Calculated properties

Formula  Space group  System  Theory  Remark  Result
barium copper sulfide fluoride  No. 129  Cu-site Pm (Pm_Cu)  r²SCAN with HSE06 band edges  further charges may be stable  zero-phonon line for hole capture in charge state +1 1.67 eV; Franck–Condon shift for hole capture at charge +1 0.40 eV; mean energy of the phonons coupled to hole capture by a centre of charge +1 28 meV; Huang–Rhys factor S (lower bound, hole capture, q = +1) 14.3; classical barrier ΔEb for non-radiative hole capture in the +1 charge state 1.01 eV; emission peak energy for radiative hole capture in charge state +1 1.27 eV
Ir2CuZn  No. 99  uniaxially strained by +0.75% along [100]  HSE06 hybrid DFT  -  minimum optical phonon frequency ω_min at the Γ point (imaginary modes negative) 110.8 cm^-1
WMoTe2Se2  No. 187  -  r²SCAN+rVV10  -  formation energy per atom -0.39 eV per atom
Ca2MnRh3As4  No. 115  -  r2SCAN meta-GGA  -  Mn 3d electron count per atom (filled states) 5.6; band center ε_3d − EF of occupied Mn states -3.13 eV; Rh 4d electron count per atom (filled states) 8.4; band center ε_4d − EF of occupied Rh states -2.76 eV; As 4s electron count per atom (filled states) 1.7; band center ε_4s − EF of occupied As states -11.75 eV
Na2CoGeO4  Pmn21  start: HSE06  DFT (HSE06)  -  HSE06 band gap before the G0W0 quasiparticle correction 3.20 eV
TlFe3(SO4)2(OH)6  No. 166  -  r²SCAN+U  -  VBM offset between the two spin channels 0.09 eV; conduction band edge splitting ΔEc between spin channels 0.19 eV
Li2PtH2  No. 71  -  r2SCAN meta-GGA  -  Re εr at 633 nm wavelength -6.7; imaginary dielectric function ε2(633 nm) 2.8
cobalt tetraborate  No. 63  -  r²SCAN+U  without LO-TO splitting  highest optical phonon frequency at Γ 1186 cm^-1